Computed values

2H-copper(I) aluminate was studied in AM05, where its conventional cell volume equals 79.59 Å³ and its number of atoms in the cell equals 8.
Within r2SCAN, Mg2GeSiN4 (space group Pc) is found to have a conventional cell volume of 178.4 Å³ and a number of formula units Z of 2.
C2HgN2O2 (space group C2/m) was studied in HSE06+D3, where its conventional cell volume (Z = 2) equals 216.8 Å³ and its volume per atom equals 15.49 Å³.
Within SG4, MgLuAg2 (space group P4/mmm) is found to have a conventional cell volume of 79.48 Å³, a number of formula units Z of 1 and a volume per atom of 19.87 Å³.
BeCdSn2Sb3As (space group Cm) was studied in HSE06, where its conventional cell volume (16 atoms) equals 471.3 Å³.
Within SevenNet-l3i5 (machine-learned potential), AuInSn (space group R-3m) is found to have a conventional cell volume (hexagonal axes) of 459.7 Å³ and a number of atoms in the cell of 18.
Ca3ZnO4 (space group Cmmm) was studied in r²SCAN+D3(BJ)-ATM, where its conventional cell volume equals 201.4 Å³ and its number of formula units Z equals 2.
Within r2SCAN, beta-brass (ZnCu) is found to have a conventional cell volume of 24.87 Å³, a number of atoms in the cell of 2 and a volume per atom of 12.44 Å³.
Within r2SCAN, ScWC2 (space group I41/amd) is found to have a conventional cell volume of 175.4 Å³, a number of formula units Z of 4 and a volume per atom of 10.96 Å³.
BaSr (space group Cmmm) was studied in r2SCAN, where its conventional cell volume equals 239.8 Å³ and its number of formula units Z equals 2.
Within revPBE, indium trifluoride (space group R-3c) is found to have a conventional cell volume (hexagonal axes) of 387.1 Å³, a number of atoms in the cell of 24 and a volume per atom of 16.13 Å³.
In5As4Sb (space group R3m) was studied in GFN1-xTB (tight binding), where its conventional cell volume (hexagonal axes) equals 882.0 Å³ and its number of formula units Z equals 3.
fcc elemental barium was studied in MS2, where its conventional cell volume (4 atoms) equals 262.1 Å³ and its volume per atom equals 65.53 Å³.
Within MACE-MPA-0 (machine-learned potential), FeNiO2 (space group P4/mmm) is found to have a conventional cell volume of 40.99 Å³, a number of formula units Z of 1 and a volume per atom of 10.25 Å³.
Ca2Ni3Rh (space group R-3m) was studied in PBEsol, where its conventional cell volume (hexagonal axes) equals 275.4 Å³ and its number of atoms in the cell equals 18.
Zn2SnSiN4 (space group Pmn21) was studied in HSE06, where its conventional cell volume equals 187.7 Å³, its number of atoms in the cell equals 16 and its volume per atom equals 11.73 Å³.